Calculations on RbTe (Pbam, #55) with SCAN+rVV10 yield a conventional cell volume of 310.8 Å³ and a number of atoms in the cell of 8. Calculations on YNi4Ge (Cmmm) with HSE06 yield a conventional cell volume of 165.2 Å³ and a number of atoms in the cell of 12. Calculations on Rh (metallic rhodium) with PBEsol yield a conventional cell volume of 54.02 Å³ and a number of atoms in the cell of 4. With r2SCAN, we obtain for VRh4Pt4 (I4/mmm) a conventional cell volume (Z = 2) of 256.6 Å³. With r²SCANh, we obtain for ferberite (FeWO4) (P2/c) a conventional cell volume of 133.0 Å³, a number of formula units Z of 2 and a volume per atom of 11.08 Å³. Calculations on B4Sb3As (P-43m, #215) with r2SCAN yield a conventional cell volume of 136.0 Å³ and a number of formula units Z of 1. Calculations on L21 Ni2TiGa with BEEF-vdW yield a conventional cell volume (Z = 4) of 207.4 Å³ and a volume per atom of 12.96 Å³. Calculations on CuAuSb4 (Fdd2) with HSE06 yield a conventional cell volume (48 atoms) of 1180 Å³ and a volume per atom of 24.59 Å³.